Calculated properties

Crystal & Space group & Functional & Result \\
\hline
tetragonal barium zincate & P4/mmm & DFT-r2SCAN & volume of the conventional unit cell 63.08 Å³; number of formula units Z 1 \\
rhombohedral Ge$_2$SeTe & R3m & rVV10 & volume of the conventional unit cell (hexagonal axes) 340.4 Å³; number of formula units Z 3 \\
hexagonal lithium chloride & P6$_3$mc & PET-MAD-S 1.6 (machine-learned potential) & volume of the conventional unit cell 81.99 Å³; number of atoms in the cell 4; volume per atom 20.50 Å³ \\
CsVSSe2 & P-1 & MACE-MPA-0 (machine-learned potential) & volume of the conventional unit cell 309.9 Å³; number of atoms in the cell 10; volume per atom 30.99 Å³ \\
tetragonal Sr$_2$TiRuO$_6$ & P4/mmm & DFT (LDA) & volume of the conventional unit cell 114.4 Å³; number of formula units Z 1; volume per atom 11.44 Å³ \\
rock-salt GaTe & Fm-3m & DFT (LDA) & volume of the conventional unit cell (8 atoms) 189.1 Å³; volume per atom 23.63 Å³ \\
Bi2Sb2Te3 & R-3m & r2SCAN+D4 & volume of the conventional unit cell (hexagonal axes) 712.3 Å³; number of atoms in the cell 21 \\
Hf2Ir2MoWZr2 & P-4m2 & r2SCAN+SOC & volume of the conventional unit cell 141.8 Å³; number of formula units Z 1 \\